Compound & Space group & Functional & Result \\
\hline
Rh$_{2}$LaSi$_{2}$ & I4/mmm & r2SCAN & calculated density 7.55 g/cc; D(E$_{F}$) 0.49 per eV per atom \\
Ne$_{2}$Tl$_{2}$Ca$_{7}$O$_{8}$ & P$\bar{3}$m1 & r2SCAN+rVV10 & calculated density 4.67 g/cc; atomisation energy per atom 4.79 eV/atom \\